{"formula": "InNa5S4", "sg": "P2_1/m", "xc": "r2SCAN", "unit cell volume [Å³]": 464.0, "number of formula units Z": 2}
{"formula": "CeFe6Ga6", "sg": "Immm", "xc": "r2SCAN", "unit-cell volume [Å³]": 378.8, "number of atoms in the cell": 26}
{"formula": "CuAu-ordered GaInP2", "xc": "PBE", "conventional cell volume [Å³]": 94.18, "number of formula units Z": 1}
{"formula": "Ba2O4Sc", "sg": "I4/mmm", "xc": "r2SCAN", "unit-cell volume [Å³]": 231.9, "number of formula units Z": 2}